{"compound": "Mg1 Pb1 S2", "space_group": "R-3m", "method": "r2SCAN shifted to the HSE06 gap", "refractive index at 589 nm (across c)": 3.05, "refractive index at 589 nm (along c)": 3.42}